Computed values

tetragonal Au2 Ba1 Ga2 (space group I4/mmm, no. 139), +1.5% uniaxial strain along [001] by vdW-DF-C09 -> V/N 22.9 Å³ per atom
rhombohedral B4 C2 Mo1 N2 Ti5 (space group R-3m, no. 166) by r2SCAN -> V/N 9.3 Å³ per atom
orthorhombic Cu2 O5 Sr3 (space group Immm, no. 71) by HISS -> V/N 13.8 Å³ per atom
tetragonal Pt4 Si3 Sn1 Y2 (space group P-4m2, no. 115) by r2SCAN -> V/N 18.2 Å³ per atom
orthorhombic Mg1 Pt4 (space group Imma, no. 74) by r2SCAN -> V/N 15.6 Å³ per atom
monoclinic Cd1 N6 (space group C2, no. 5), +1.2% uniaxial strain along [100] by PBEsol -> V/N 14.7 Å³ per atom
monoclinic Cu2 Ge1 S2 Se2 Zn1 (space group C2, no. 5) by r2SCAN+rVV10 -> V/N 19.8 Å³ per atom
rhombohedral Al1 Be3 N3 (space group R3m, no. 160) by r2SCAN -> V/N 7.9 Å³ per atom